Calculated properties

NaAg2SbCl8 in P-1 by r2SCAN+rVV10 -> V/N 24.9 Å³/atom
Fe6PtPdMn2 in P4mm by HSE06 (remark: doubtful) -> V/N 14.0 Å³/atom